Simulation summary

crystal & space group & system & functional & formation energy [eV/atom] \\
\hline
Ni1.5Zn1.5V2O8 & Cmce & random alloy & r²SCAN+U & -1.99 \\
NbTa$_2$CN$_2$ & Pm, monoclinic & - & PET-OMat-S (machine-learned potential) & -0.85 \\